CaTlGeCl₅ (C2/c, No. 15) by r2SCAN+rVV10 => mean Bader charge (Tl) 0.77 e, mean Bader charge (Ca) 1.61 e, mean Bader charge (Ge) 1.17 e, mean Bader charge (Cl) -0.71 e